Computed values

We ran r2SCAN+rVV10 on monoclinic Ba6As2NS in P21/c, no. 14 and found that its enthalpy of formation is -1.3 eV atom⁻¹.

We ran r2SCAN+rVV10 on triclinic BOS in P1, no. 1 and found that its enthalpy of formation is -1.5 eV atom⁻¹.

When trigonal Mg4In7Al in P-3m1, no. 164 is calculated with r²SCAN, the enthalpy of formation is 0.0 eV atom⁻¹.

When α-MnB2O4 is calculated with r2SCAN+U, the enthalpy of formation is -2.5 eV atom⁻¹.

When orthorhombic ZrMo2O6 in Pbcn, no. 60 is calculated with r²SCAN, the enthalpy of formation is -2.6 eV atom⁻¹.

When rhombohedral Bi2RuAlO6 in R-3, no. 148 is calculated with GGA-PBEsol, the enthalpy of formation is -1.5 eV atom⁻¹.

We ran r²SCAN on orthorhombic AgInS2 and found that its enthalpy of formation is -0.6 eV atom⁻¹.

We ran r²SCAN on monoclinic Pd6Pt3Sn in P21/m, no. 11 and found that its enthalpy of formation is -0.2 eV atom⁻¹.

We ran r²SCAN on monoclinic AuPO4 in C2/c, no. 15 and found that its enthalpy of formation is -1.4 eV atom⁻¹.

We ran r2SCAN+rVV10 on Cs2Rb2HgSb2 in R-3m and found that its enthalpy of formation is -0.6 eV atom⁻¹.

We ran r2SCAN+U on tetragonal CdFe2F6 in P42/mnm, no. 136 and found that its enthalpy of formation is -2.5 eV atom⁻¹.

We ran r²SCAN on Fe2NiAl2B2 in Cmmm (remark: doubtful: it includes the strain energy of another functional's geometry) and found that its enthalpy of formation is -0.4 eV atom⁻¹.

When monoclinic MoWIrPt5 in Cm, no. 8 (superlattice, 2/2 stacking) is calculated with GGA-PBEsol, the enthalpy of formation is -0.2 eV atom⁻¹.

We ran r²SCAN on trigonal ScGa5N6 in P3m1, no. 156 and found that its enthalpy of formation is -0.8 eV atom⁻¹.

We ran r2SCAN+U+rVV10 on monoclinic HgMn5Cl12 in C2/m, no. 12 and found that its enthalpy of formation is -1.5 eV atom⁻¹.

When Er2CTe in R-3m is calculated with r2SCAN+rVV10, the enthalpy of formation is -1.1 eV atom⁻¹.

When hexagonal Na4Ga3Ge3O12(OH) in P63, no. 173 is calculated with r²SCAN, the enthalpy of formation is -1.9 eV atom⁻¹.

When RbCdMnBr5 in C2/c is calculated with r2SCAN+U+rVV10, the enthalpy of formation is -1.3 eV atom⁻¹.

We ran r²SCAN on RbAlSiO4 in P63 and found that its enthalpy of formation is -3.0 eV atom⁻¹.

When orthorhombic HfZr2Ni in Cmcm, no. 63 is calculated with r²SCAN, the enthalpy of formation is -0.2 eV atom⁻¹.

When triclinic Pt2NiPdS8 in P-1, no. 2 is calculated with DFT-LDA (remark: doubtful: it includes the strain energy of another functional's geometry), the enthalpy of formation is -0.5 eV atom⁻¹.

We ran r²SCAN on tetragonal YLuNbAsO8 in I-4m2, no. 119 and found that its enthalpy of formation is -3.0 eV atom⁻¹.

We ran BEEF-vdW on rhombohedral FrCs2Ag3Sb2 in R-3m, no. 166 and found that its enthalpy of formation is -0.4 eV atom⁻¹.

We ran HSE on PtGeS in Pca21 (remark: doubtful: it includes the strain energy of another functional's geometry) and found that its enthalpy of formation is -0.7 eV atom⁻¹.